First-principles data

Pt4GeSi3 (#6) by DFT-PBE => cell volume 126.0 Å³, number of atoms in the cell 8, volume per atom 15.76 Å³
Zn3Sr2As2O2 (#139) by DFT-HSE06 => conventional cell volume 319.0 Å³, number of atoms in the cell 18, volume per atom 17.72 Å³